Simulation summary

vanadium disulfide (space group Fd-3m, No. 227) by LDA (VWN) => total magnetic moment 0.00 μB/formula unit
RbTl3Pu2Se6 (space group C2/m, No. 12) by r²SCAN+rVV10 => total magnetic moment 0.00 μB/formula unit
Ta2SbAs (space group P-6m2, No. 187) by r²SCAN+rVV10 => net magnetic moment 0.00 μB/formula unit
Fe2Co3Ni3 (space group Pmmm, No. 47) by r2SCAN (remark: another spin order may be lower) => magnetic moment 13.03 μB per formula unit
cesium hydroxide (space group Cmc21, No. 36) by r2SCAN => net moment per formula unit 0.00 μB
Li2NdCuOSe2 (space group P4/nmm, No. 129) by r²SCAN+rVV10 (remark: 4f moments left out) => magnetic moment 0.00 μB/formula unit
HfMn3Pd12 (space group P4/mmm, No. 123) by r2SCAN (remark: the magnetic order is undecided) => magnetic moment 0.00 μB per formula unit
germanium monoxide (space group P212121, No. 19) by r²SCANh => magnetic moment per formula unit 0.00 μB
GaSi3C3N (space group Pm, No. 6) by r2SCAN => total spin moment 0.00 μB/formula unit
HfAsPS2 (space group P3m1) by r²SCAN+rVV10 => magnetic moment per formula unit 0.00 μB
Cs2PdBr5 (space group I4mm) by HSEsol => net moment per formula unit 0.00 μB
BaMo6S8 (space group R-3, No. 148) by r2SCAN (remark: the magnetic order is undecided) => total magnetic moment 1.91 μB per formula unit